First-principles data

At the DFT-r2SCAN level, ScRhZn4 [F-43m, no. 216] shows a conventional cell volume of 344.1 Å³ and a number of atoms in the cell of 24.